{"formula": "alpha-Al2O3", "sg": "R-3c, rhombohedral", "case": "V_{O}–Ca_{Al}", "xc": "r2SCAN meta-GGA", "remark": "at or just beyond a band edge in HSE06", "(-/2-) double acceptor level above the valence band [eV]": 7.30}
{"formula": "Sr3C3Te", "sg": "P-6m2", "xc": "r2SCAN meta-GGA", "strongest infrared line wavenumber [cm-1]": 1680, "integrated molar absorption coefficient of the strongest IR band [km/mol]": 3618, "total IR intensity [km/mol]": 5947, "highest polar longitudinal optical phonon frequency [cm-1]": 1728}